Computed values

TiTa2AlC2 [P6_3/mmc] / r²SCAN / interband part of Im ε(ω) at a photon energy of 3 eV: 18 / interband part of Im ε(ω) at a photon energy of 5 eV: 10
Y5Si2Sb2 [Cmce] / r²SCAN+rVV10 / interband part of Im ε(ω) at a photon energy of 3 eV: 9.9 / interband part of Im ε(ω) at a photon energy of 5 eV: 9.6
Ca2Pt2Ga3Sn [Cm] / r²SCAN / interband part of Im ε(ω) at a photon energy of 0.5 eV: 47 / interband part of Im ε(ω) at a photon energy of 0.75 eV: 34 / interband part of Im ε(ω) at a photon energy of 1 eV: 30 / interband part of Im ε(ω) at a photon energy of 1.25 eV: 23 / interband part of Im ε(ω) at a photon energy of 1.5 eV: 19 / interband part of Im ε(ω) at a photon energy of 2 eV: 16
YAuIn2 [Cmcm] / r²SCAN / interband part of Im ε(ω) at a photon energy of 3 eV: 16 / interband part of Im ε(ω) at a photon energy of 5 eV: 5.3
MnPd5Sn [P4/mmm] / r²SCAN / interband part of Im ε(ω) at a photon energy of 0.5 eV: 33 / interband part of Im ε(ω) at a photon energy of 0.75 eV: 19 / interband part of Im ε(ω) at a photon energy of 1 eV: 19 / interband part of Im ε(ω) at a photon energy of 1.25 eV: 20 / interband part of Im ε(ω) at a photon energy of 1.5 eV: 25 / interband part of Im ε(ω) at a photon energy of 2 eV: 24
AgTeSe2 [I4/mmm] / r²SCAN / interband part of Im ε(ω) at a photon energy of 3 eV: 1.6 / interband part of Im ε(ω) at a photon energy of 5 eV: 5.0
Mg7Rh [R-3m] / r²SCAN / interband part of Im ε(ω) at a photon energy of 3 eV: 8.6 / interband part of Im ε(ω) at a photon energy of 5 eV: 2.6
Y2NiIr3 [R-3m] / r²SCAN / interband part of Im ε(ω) at a photon energy of 3 eV: 15 / interband part of Im ε(ω) at a photon energy of 5 eV: 7.9